r²SCAN+rVV10 predicts that TlLaW2O8 [C2/c] has a net magnetic moment of 0.00 μB per formula unit.
DFT (r2SCAN) gives CuCdAlTe3 [C2221] a net moment of 0.00 μB/formula unit.
DFT (LDA) gives cobalt(II) selenide (CoSe) [P6$_3$/mmc] a magnetic moment of 0.00 μB/formula unit.
r²SCAN+rVV10 predicts that K$_2$SnGeBr$_6$ [R3] has a magnetic moment per formula unit of 0.00 μB.